Calculations on thallium manganese osmium oxide (Tl2MnOsO6) (Fm-3m) with r²SCAN+U yield a net spin moment of 0.00 Bohr magnetons per atom. Calculations on lithium thallium neptunium bromide (LiTlNpBr5) (C2/c) with r²SCAN+U yield a net spin moment of 0.50 Bohr magnetons per atom. With r²SCAN, we obtain for rubidium copper chromium sulfide (RbCu2CrS4) (Ama2) a net spin moment of 0.12 Bohr magnetons per atom. Calculations on 2H-WSe2 (P6_3/mmc) with r²SCAN+D4 yield a net spin moment of 0.00 Bohr magnetons per atom.